Simulation summary

r2SCAN+rVV10 gives USeI (Pmmn) an E_above_hull of 91 meV/atom, a cohesive energy Ec of 4.77 eV per atom and a volumetric mass density of 6.48 g/cm3.
DFT-r2SCAN gives TiTaSb (I4/mmm) a volume per atom of 19.4 Å3/atom.
DFT-r2SCAN gives NiPt9Zn2 (P4/mmm) a partial DOS of Ni 3d states at EF per eV and Ni atom of 1.72, a partial DOS of Pt 5d states at EF per eV and Pt atom of 0.86 and a partial DOS of Zn 3d states at EF per eV and Zn atom of 0.009.
r2SCAN+rVV10 shifted to the HSE06 gap gives C20H13N3OS (P-1) a long-wavelength refractive index of 2.12, a high-frequency dielectric constant of 4.49, a n(589 nm) of 2.71, a double refraction at long wavelengths of 1.038, a refractive-index anisotropy at 589 nm of 2.192 and a direct absorption onset at α = 1 μm⁻¹ of 2.31 eV.
HSE06 with spin–orbit coupling gives holes in ordered PtTe0.5Se1.5 (C2/m) a S at carrier concentration 1e+18 cm⁻³ and T = 900 K of -106 uV/K, a S at carrier concentration 1e+19 cm⁻³ and T = 900 K of -61 uV/K, a S at carrier concentration 1e+20 cm⁻³ and T = 900 K of 184 uV/K and a S at carrier concentration 1e+21 cm⁻³ and T = 900 K of 76 uV/K.
r2SCAN+rVV10 gives K2P2S6 (Immm) a P–S nearest-neighbor distance of 1.97 Å and a K–S nearest-neighbor distance of 3.39 Å.
DFT-HSE06 predicts that Ag4Bi2O5 (Pnna) has a calculated minimum direct band gap of 2.91 eV.
DFT-r2SCAN predicts that CoAl3O6 (R3) has a bulk modulus K of 259 GPa.
r2SCAN with spin–orbit coupling predicts that D019 TiCo3 (P6_3/mmc) has a MCA constant of -3.99 MJ/m³, a magnetic anisotropy energy (MAE) of -0.39 meV per magnetic atom and a spin magnetization of 0.80 T.
DFT-r2SCAN gives Hf2Ni6Pt (C2/m) a N(EF) including spin-orbit coupling of 0.76 per eV per atom and a SOC-corrected cohesive energy of 5.44 eV per atom.
DFT-r2SCAN gives HfTa2AlC2 (P6_3/mmc) a centre of gravity of the occupied C 2p states with respect to the Fermi energy of -4.34 eV.
DFT-r2SCAN predicts that Cu3NbTe2S2 (Cmm2) has a high-frequency edge of the phonon DOS of 426 cm⁻¹, a highest longitudinal-optic mode frequency at the Brillouin zone centre of 426 cm⁻¹, a mean vibrational frequency of 172 cm⁻¹, a first-moment Debye temperature of 331 K, a width of the widest forbidden frequency range between phonon bands of 123 cm⁻¹ and a zero-point energy of 32.1 meV/atom.